First-principles data

cadmium sulfide (CdS) (space group #160), evaluated at temperature T = 300 K | r2SCAN+rVV10 | phonon frequency below which 50% of the heat is carried for a grain size of 100 nm: 50 cm-1 | phonon frequency below which 90% of the heat is carried for a grain size of 100 nm: 113 cm-1
Ce6 Fe2 Ga1 (space group #12), (31-1)-oriented surface | r2SCAN meta-GGA | electron work function: 3.0 eV
YbCmO4 (space group R-3m) | r2SCAN meta-GGA | M_tot: 4 μB per formula unit | saturation magnetization: 0.62 T | spin polarization at EF: 100 %
MnHC2O3 (space group #14) | r2SCAN meta-GGA | hole effective mass along b: 2.6 m_0 | hole mass 17° off [101]: 3.0 m_0 | effective hole mass along a direction 28° from the a axis: 23 m_0
PtAl6Si2 (space group P-62m) | r2SCAN meta-GGA | real part ε1 of the complex permittivity for 633 nm light: 11 | imaginary part of the dielectric function at 633 nm: 46
Br6 In1 Sb1 Tl2 (space group #146) | r2SCAN+rVV10 | distance to the convex hull: 123 meV/atom | cohesive energy per atom: 2.67 eV per atom | ρ: 5.46 g/cm³ | formation energy per atom including spin-orbit coupling: -0.724 eV per atom
Rb1 Se2 Sm1 (space group #166) | HSE06 hybrid DFT (remark: 4f levels left out) | calculated energy gap: 2.6 eV
SI2O6 (space group C2/c), interstitial Cu, in equilibrium with the phases into which the crystal would decompose | r2SCAN+rVV10 with HSE06 band edges (remark: further charges may be stable) | E_f(q = +2, EF = E_VBM): -0.74 eV | E_f(q = +1, EF = E_VBM): 0.82 eV
Ba1 I3 In1 (space group #62) | r2SCAN+U ΔSCF, scaled to measurement | estimated position of the lowest-energy 4f–5d absorption of trivalent cerium: 2.92 eV
I2 O1 Rb6 S1 (space group #225) | HSE06 hybrid DFT | calculated smallest direct band-gap energy Eg,dir: 1.96 eV | calculated band gap with SOC: 1.95 eV | calculated minimum direct band gap with spin-orbit coupling: 1.95 eV
Cu1 Mo1 O6 Te1 (space group #113) | HSE06 hybrid DFT | maximum absolute local magnetic moment on Cu (atomic-sphere integration): 0.81 μ_B
Cu3 Mg1 Pt4 (space group #51) | r2SCAN meta-GGA | magnesium electric field gradient (Vzz): -0.33 ×10²¹ V/m² | EFG asymmetry parameter η at the Mg site: 0.33 | unsigned quadrupole coupling constant (QCC) of Mg: 1.60 MHz | highest-frequency Mg NQR line: 0.471 MHz
Cr1 O6 W1 (space group #129), at 10 gigapascals | r2SCAN meta-GGA | length of lattice vector a: 5.071 Å | length of lattice vector c: 7.789 Å | ρ: 5.503 g/cm³ | ⟨dNN⟩: 1.745 Å | shortest center-to-vertex distance in the O coordination polyhedron: 1.612 Å | maximum distance from O to its first-shell neighbors: 1.840 Å
Co1 Lu1 Zn1 (space group #74), lattice fixed to that of ScCoZn | DFT (PBEsol) | DOS near EF (about ±0.2 eV): 0.588 states/eV per atom
L12 Pt3In, indium 3d core state, reference: indium, in space group 139 | r2SCAN meta-GGA | XPS binding energy referenced to EF: 443.62 eV | BE shift: -0.28 eV | initial-state contribution to the binding energy shift: -0.57 eV | core-hole screening contribution to the binding energy shift: 0.29 eV
Cs1 O8 Sm1 W2 (space group #164) | r2SCAN meta-GGA | enthalpy of formation: -2.7 eV per atom